{"compound": "FeNi3Pt2", "space_group": "Fmmm", "method": "r2SCAN meta-GGA", "convex hull distance ΔE_hull [meV atom⁻¹]": 124, "E_coh per atom [eV per atom]": 5.09, "density of states at the Fermi level [per eV per atom]": 0.96, "band value of the electronic specific heat coefficient [mJ/(mol K²)]": 13.50, "theoretical density [g/cm3]": 13.66, "formation energy with SOC [eV per atom]": -0.083}
{"compound": "tetragonal La₄SnS₃", "space_group": "I4/mmm, no. 139", "method": "r2SCAN+rVV10", "convex hull distance ΔE_hull [meV atom⁻¹]": 50, "E_coh per atom [eV per atom]": 5.74, "density of states at the Fermi level [per eV per atom]": 0.39, "band value of the electronic specific heat coefficient [mJ/(mol K²)]": 7.36, "theoretical density [g/cm3]": 5.72, "formation energy with SOC [eV per atom]": -2.038}
{"compound": "orthorhombic CuAsTe", "space_group": "Pnma, no. 62", "method": "r2SCAN meta-GGA", "convex hull distance ΔE_hull [meV atom⁻¹]": 0.0, "E_coh per atom [eV per atom]": 3.08, "density of states at the Fermi level [per eV per atom]": 0.18, "band value of the electronic specific heat coefficient [mJ/(mol K²)]": 1.26, "theoretical density [g/cm3]": 5.96, "formation energy with SOC [eV per atom]": -0.062}
{"compound": "Y6SbO12", "space_group": "R-3", "method": "r2SCAN meta-GGA", "convex hull distance ΔE_hull [meV atom⁻¹]": 27, "E_coh per atom [eV per atom]": 6.61, "density of states at the Fermi level [per eV per atom]": 0.43, "band value of the electronic specific heat coefficient [mJ/(mol K²)]": 19.4, "theoretical density [g/cm3]": 5.46, "formation energy with SOC [eV per atom]": -3.380}
{"compound": "hexagonal Ba₃SrCa₃", "space_group": "P6/mmm, no. 191", "method": "r2SCAN meta-GGA", "convex hull distance ΔE_hull [meV atom⁻¹]": 20, "E_coh per atom [eV per atom]": 2.01, "density of states at the Fermi level [per eV per atom]": 0.85, "band value of the electronic specific heat coefficient [mJ/(mol K²)]": 14.00, "theoretical density [g/cm3]": 2.60}
{"compound": "L10 PtHg", "method": "r2SCAN meta-GGA", "convex hull distance ΔE_hull [meV atom⁻¹]": 84, "E_coh per atom [eV per atom]": 3.08, "density of states at the Fermi level [per eV per atom]": 0.24, "band value of the electronic specific heat coefficient [mJ/(mol K²)]": 1.14, "theoretical density [g/cm3]": 18.67, "formation energy with SOC [eV per atom]": -0.014}
{"compound": "cubic ordered Ta₀.₅Nb₀.₅Cr₂", "space_group": "F4̄3m, no. 216", "method": "r2SCAN meta-GGA", "convex hull distance ΔE_hull [meV atom⁻¹]": 106, "E_coh per atom [eV per atom]": 4.62, "density of states at the Fermi level [per eV per atom]": 0.89, "band value of the electronic specific heat coefficient [mJ/(mol K²)]": 6.33, "theoretical density [g/cm3]": 9.73, "formation energy with SOC [eV per atom]": 0.101}
{"compound": "triclinic Cr₂Ni₅Rh₂", "space_group": "P1̄, no. 2", "method": "r2SCAN meta-GGA", "convex hull distance ΔE_hull [meV atom⁻¹]": 87, "E_coh per atom [eV per atom]": 4.55, "density of states at the Fermi level [per eV per atom]": 1.22, "band value of the electronic specific heat coefficient [mJ/(mol K²)]": 25.92, "theoretical density [g/cm3]": 9.40}
{"compound": "Ho2Ni2Pb", "space_group": "Cmmm", "method": "r2SCAN meta-GGA", "remark": "4f levels left out", "convex hull distance ΔE_hull [meV atom⁻¹]": 0.0, "density of states at the Fermi level [per eV per atom]": 0.58, "band value of the electronic specific heat coefficient [mJ/(mol K²)]": 6.85, "theoretical density [g/cm3]": 10.73, "formation energy with SOC [eV per atom]": -0.564}
{"compound": "rhombohedral V₂AuC", "space_group": "R3̄m, no. 166", "method": "r2SCAN meta-GGA", "convex hull distance ΔE_hull [meV atom⁻¹]": 17, "E_coh per atom [eV per atom]": 5.53, "density of states at the Fermi level [per eV per atom]": 0.55, "band value of the electronic specific heat coefficient [mJ/(mol K²)]": 5.16, "theoretical density [g/cm3]": 10.4, "formation energy with SOC [eV per atom]": -0.448}
{"compound": "orthorhombic NpIr₅P₂", "space_group": "Immm, no. 71", "method": "r2SCAN meta-GGA", "convex hull distance ΔE_hull [meV atom⁻¹]": 0.0, "E_coh per atom [eV per atom]": 6.55, "density of states at the Fermi level [per eV per atom]": 0.28, "band value of the electronic specific heat coefficient [mJ/(mol K²)]": 5.20, "theoretical density [g/cm3]": 16.89, "formation energy with SOC [eV per atom]": -0.681}
{"compound": "tetragonal Y₂CrAuC", "space_group": "P4/mmm, no. 123", "method": "r2SCAN meta-GGA", "convex hull distance ΔE_hull [meV atom⁻¹]": 32, "E_coh per atom [eV per atom]": 5.10, "density of states at the Fermi level [per eV per atom]": 0.34, "band value of the electronic specific heat coefficient [mJ/(mol K²)]": 3.95, "theoretical density [g/cm3]": 7.55, "formation energy with SOC [eV per atom]": -0.556}
{"compound": "LaFeRuSi2", "space_group": "I-4m2", "method": "r2SCAN meta-GGA", "convex hull distance ΔE_hull [meV atom⁻¹]": 52, "E_coh per atom [eV per atom]": 5.53, "density of states at the Fermi level [per eV per atom]": 0.50, "band value of the electronic specific heat coefficient [mJ/(mol K²)]": 5.90, "theoretical density [g/cm3]": 6.72}
{"compound": "monoclinic Sr₃Pt₄Ga₇", "space_group": "C2/m, no. 12", "method": "r2SCAN meta-GGA", "convex hull distance ΔE_hull [meV atom⁻¹]": 84, "E_coh per atom [eV per atom]": 4.19, "density of states at the Fermi level [per eV per atom]": 0.34, "band value of the electronic specific heat coefficient [mJ/(mol K²)]": 11.2, "theoretical density [g/cm3]": 9.17, "formation energy with SOC [eV per atom]": -0.747}
{"compound": "MgNiTi(PO4)3", "space_group": "R3c", "method": "r2SCAN+U", "convex hull distance ΔE_hull [meV atom⁻¹]": 67, "density of states at the Fermi level [per eV per atom]": 0.09, "band value of the electronic specific heat coefficient [mJ/(mol K²)]": 4.0, "theoretical density [g/cm3]": 3.24}
{"compound": "hexagonal Sc₃Mg", "space_group": "P6₃/mmc, no. 194", "method": "r2SCAN meta-GGA", "convex hull distance ΔE_hull [meV atom⁻¹]": 34, "E_coh per atom [eV per atom]": 3.44, "density of states at the Fermi level [per eV per atom]": 1.21, "band value of the electronic specific heat coefficient [mJ/(mol K²)]": 11.44, "theoretical density [g/cm3]": 2.72}
{"compound": "AgInBi2", "space_group": "P4/mmm", "method": "r2SCAN+rVV10", "convex hull distance ΔE_hull [meV atom⁻¹]": 155, "E_coh per atom [eV per atom]": 2.61, "density of states at the Fermi level [per eV per atom]": 0.38, "band value of the electronic specific heat coefficient [mJ/(mol K²)]": 3.60, "theoretical density [g/cm3]": 10.03, "formation energy with SOC [eV per atom]": 0.131}
{"compound": "monoclinic Sr₂HoIrO₆", "space_group": "C2/m, no. 12", "method": "r2SCAN meta-GGA", "convex hull distance ΔE_hull [meV atom⁻¹]": 0.0, "density of states at the Fermi level [per eV per atom]": 0.30, "band value of the electronic specific heat coefficient [mJ/(mol K²)]": 7.1, "theoretical density [g/cm3]": 7.64, "total magnetization excluding 4f moments [μB per formula unit]": 2, "formation energy with SOC [eV per atom]": -2.632}
{"compound": "IrZn", "space_group": "P-6m2", "method": "r2SCAN meta-GGA", "convex hull distance ΔE_hull [meV atom⁻¹]": 20, "E_coh per atom [eV per atom]": 4.52, "density of states at the Fermi level [per eV per atom]": 0.37, "band value of the electronic specific heat coefficient [mJ/(mol K²)]": 1.74, "theoretical density [g/cm3]": 15.46, "formation energy with SOC [eV per atom]": -0.220}
{"compound": "LaRhAs", "space_group": "P-6m2", "method": "r2SCAN meta-GGA", "convex hull distance ΔE_hull [meV atom⁻¹]": 25, "E_coh per atom [eV per atom]": 5.34, "density of states at the Fermi level [per eV per atom]": 0.76, "band value of the electronic specific heat coefficient [mJ/(mol K²)]": 5.37, "theoretical density [g/cm3]": 7.96}
{"compound": "orthorhombic Sr₂PdRhN₂", "space_group": "Pmmm, no. 47", "method": "r2SCAN meta-GGA", "convex hull distance ΔE_hull [meV atom⁻¹]": 30, "E_coh per atom [eV per atom]": 4.41, "density of states at the Fermi level [per eV per atom]": 0.36, "band value of the electronic specific heat coefficient [mJ/(mol K²)]": 5.16, "theoretical density [g/cm3]": 6.15}
{"compound": "tetragonal barium pernitride (BaN2)", "space_group": "I4/mmm, no. 139", "method": "r2SCAN meta-GGA", "convex hull distance ΔE_hull [meV atom⁻¹]": 0.0, "E_coh per atom [eV per atom]": 4.55, "density of states at the Fermi level [per eV per atom]": 0.09, "band value of the electronic specific heat coefficient [mJ/(mol K²)]": 0.60, "theoretical density [g/cm3]": 4.90}
{"compound": "orthorhombic Au₃Sb", "space_group": "Pmmn, no. 59", "method": "r2SCAN meta-GGA", "convex hull distance ΔE_hull [meV atom⁻¹]": 88, "E_coh per atom [eV per atom]": 3.14, "density of states at the Fermi level [per eV per atom]": 0.38, "band value of the electronic specific heat coefficient [mJ/(mol K²)]": 3.60, "theoretical density [g/cm3]": 14.41, "formation energy with SOC [eV per atom]": 0.072}
{"compound": "rhombohedral BaPt₂In", "space_group": "R3̄m, no. 166", "method": "r2SCAN meta-GGA", "convex hull distance ΔE_hull [meV atom⁻¹]": 27, "E_coh per atom [eV per atom]": 4.74, "density of states at the Fermi level [per eV per atom]": 0.37, "band value of the electronic specific heat coefficient [mJ/(mol K²)]": 3.52, "theoretical density [g/cm3]": 10.29, "formation energy with SOC [eV per atom]": -0.749}